Simulation summary

r2SCAN predicts that Ca2Zn2In (Immm) has a reflectance (450 nm) of 56 %, a reflectance (550 nm) of 67 %, a reflectance (633 nm) of 71 % and a reflectance (650 nm) of 71 %.
r2SCAN predicts that LaV2Ir2 (I4/mmm) has a reflectance (450 nm) of 43 %, a reflectance (550 nm) of 55 %, a reflectance (633 nm) of 55 % and a reflectance (650 nm) of 55 %.
r2SCAN predicts that HfNiSi3 (Cmmm) has a reflectance (450 nm) of 52 %, a reflectance (550 nm) of 53 %, a reflectance (633 nm) of 53 % and a reflectance (650 nm) of 54 %.
r2SCAN gives Ce5Fe2B6 (R-3m) a reflectance (450 nm) of 52 %, a reflectance (550 nm) of 51 %, a reflectance (633 nm) of 52 % and a reflectance (650 nm) of 52 %.
r2SCAN gives Ba2LaIr (R3m) a reflectance (450 nm) of 33 %, a reflectance (550 nm) of 43 %, a reflectance (633 nm) of 42 % and a reflectance (650 nm) of 43 %.
r2SCAN+rVV10 gives CaPdBi (F-43m) a reflectance (450 nm) of 38 %, a reflectance (550 nm) of 24 %, a reflectance (633 nm) of 11 % and a reflectance (650 nm) of 10 %.
r2SCAN gives PdIn2Sn2 (I4_1/amd) a reflectance (450 nm) of 75 %, a reflectance (550 nm) of 77 %, a reflectance (633 nm) of 74 % and a reflectance (650 nm) of 74 %.
r2SCAN+rVV10 gives BiSn4Se5 (I4) a reflectance (450 nm) of 63 %, a reflectance (550 nm) of 62 %, a reflectance (633 nm) of 60 % and a reflectance (650 nm) of 59 %.
r2SCAN predicts that Pd15PtIn4 (P4/mmm) has a reflectance (450 nm) of 61 %, a reflectance (550 nm) of 64 %, a reflectance (633 nm) of 61 % and a reflectance (650 nm) of 61 %.
r2SCAN predicts that MgZr2Pd3 (P-3m1) has a reflectance (450 nm) of 37 %, a reflectance (550 nm) of 44 %, a reflectance (633 nm) of 49 % and a reflectance (650 nm) of 50 %.
r2SCAN gives Y2AsO (Pmmn) a reflectance (450 nm) of 27 %, a reflectance (550 nm) of 27 %, a reflectance (633 nm) of 23 % and a reflectance (650 nm) of 23 %.
r2SCAN gives Ca2AuZnSn2 (P-6m2) a reflectance (450 nm) of 49 %, a reflectance (550 nm) of 65 %, a reflectance (633 nm) of 56 % and a reflectance (650 nm) of 54 %.
r2SCAN predicts that Sc2Ru12Si7 (P-6) has a reflectance (450 nm) of 55 %, a reflectance (550 nm) of 57 %, a reflectance (633 nm) of 56 % and a reflectance (650 nm) of 56 %.
r2SCAN gives ScPt3Al2 (P6_3/mmc) a reflectance (450 nm) of 43 %, a reflectance (550 nm) of 41 %, a reflectance (633 nm) of 46 % and a reflectance (650 nm) of 47 %.
r2SCAN predicts that La5Zn2In5 (C2/m) has a reflectance (450 nm) of 57 %, a reflectance (550 nm) of 59 %, a reflectance (633 nm) of 59 % and a reflectance (650 nm) of 59 %.
r2SCAN+rVV10 gives BaPb2As2 (R-3m) a reflectance (450 nm) of 51 %, a reflectance (550 nm) of 45 %, a reflectance (633 nm) of 43 % and a reflectance (650 nm) of 43 %.
r2SCAN gives Zr2Pt2Bi (P4/mbm) a reflectance (450 nm) of 54 %, a reflectance (550 nm) of 59 %, a reflectance (633 nm) of 60 % and a reflectance (650 nm) of 60 %.
r2SCAN predicts that Ti3TaC2As2 (P3m1) has a reflectance (450 nm) of 46 %, a reflectance (550 nm) of 46 %, a reflectance (633 nm) of 47 % and a reflectance (650 nm) of 48 %.
r2SCAN predicts that Sc4SeS3 (Pm-3m) has a reflectance (450 nm) of 17 %, a reflectance (550 nm) of 63 %, a reflectance (633 nm) of 74 % and a reflectance (650 nm) of 76 %.
r2SCAN predicts that CrMnAs (F-43m) has a reflectance (450 nm) of 40 %, a reflectance (550 nm) of 39 %, a reflectance (633 nm) of 35 % and a reflectance (650 nm) of 34 %.
r2SCAN+rVV10 predicts that YSnOSe2 (P4/nmm) has a reflectance (450 nm) of 28 %, a reflectance (550 nm) of 18 %, a reflectance (633 nm) of 15 % and a reflectance (650 nm) of 15 %.
r2SCAN predicts that La5In (P-62m) has a reflectance (450 nm) of 69 %, a reflectance (550 nm) of 71 %, a reflectance (633 nm) of 68 % and a reflectance (650 nm) of 68 %.
r2SCAN predicts that Mg2PdSi (R3m) has a reflectance (450 nm) of 49 %, a reflectance (550 nm) of 41 %, a reflectance (633 nm) of 46 % and a reflectance (650 nm) of 48 %.
r2SCAN gives Mg14NiGa (Amm2) a reflectance (450 nm) of 86 %, a reflectance (550 nm) of 85 %, a reflectance (633 nm) of 84 % and a reflectance (650 nm) of 84 %.
r2SCAN gives Y2Ir4ZnSi3 (P-4m2) a reflectance (450 nm) of 53 %, a reflectance (550 nm) of 53 %, a reflectance (633 nm) of 52 % and a reflectance (650 nm) of 52 %.
r2SCAN predicts that TmCu2Ge2 (I4/mmm) has a reflectance (450 nm) of 48 %, a reflectance (550 nm) of 48 %, a reflectance (633 nm) of 51 % and a reflectance (650 nm) of 53 %.
r2SCAN gives Y3Pd3Ga (C2/m) a reflectance (450 nm) of 42 %, a reflectance (550 nm) of 52 %, a reflectance (633 nm) of 58 % and a reflectance (650 nm) of 58 %.
r2SCAN predicts that BaIn4F12 (Im-3m) has a reflectance (450 nm) of 0.0 %, a reflectance (550 nm) of 31 %, a reflectance (633 nm) of 80 % and a reflectance (650 nm) of 82 %.
r2SCAN gives LaNi4Si4 (I4/m) a reflectance (450 nm) of 51 %, a reflectance (550 nm) of 52 %, a reflectance (633 nm) of 55 % and a reflectance (650 nm) of 55 %.
r2SCAN predicts that SrIrO3 (C2/c) has a reflectance (450 nm) of 15 %, a reflectance (550 nm) of 11 %, a reflectance (633 nm) of 14 % and a reflectance (650 nm) of 20 %.
r2SCAN predicts that Ni4AuSe8 (F-43m) has a reflectance (450 nm) of 43 %, a reflectance (550 nm) of 47 %, a reflectance (633 nm) of 51 % and a reflectance (650 nm) of 51 %.
r2SCAN predicts that Ag9InGa2 (P4/mmm) has a reflectance (450 nm) of 65 %, a reflectance (550 nm) of 89 %, a reflectance (633 nm) of 90 % and a reflectance (650 nm) of 90 %.